{"compound": "Zr5Sn3N", "space_group": "P63/mcm", "system": "(21-30) surface", "method": "DFT-r2SCAN", "surface energy σ [J/m2]": 1.56}
{"compound": "monoclinic CsVCl6", "space_group": "C2/m, #12", "system": "(010) facet, 13.8 Å slab", "method": "PET-OMAD-S (machine-learned potential)", "surface energy σ [J/m2]": 0.04}
{"compound": "orthorhombic CoAl6", "space_group": "Cmcm, #63", "system": "(111) facet, ISPIN = 1", "method": "DFT-r2SCAN", "surface energy σ [J/m2]": 0.96}
{"compound": "monoclinic Hf3ZrN", "space_group": "Cm, #8", "system": "(20-1) facet", "method": "DFT-r2SCAN", "surface energy σ [J/m2]": 2.19}